Calculated properties

| compound | space group | functional | phonon-limited resistivity at 300 K along the best direction in r2SCAN [μΩ cm] | ratio of the highest to the lowest resistivity by direction in r2SCAN | phonon-limited resistivity at 77 K by Ziman's formula in r2SCAN [μΩ cm] | rise of the phonon-limited resistivity with temperature at 300 K [% per K] | Drude lifetime of the electrons at 300 K in r2SCAN [fs] | plasma energy in r2SCAN [eV] |
|---|---|---|---|---|---|---|---|---|
| lithium copper aluminum silicide (Li2CuAlSi2) | P-4m2 | DFT (r2SCAN) | 11.36 | 1.32 | 1.46 | 0.394 | 12.7 | 5.58 |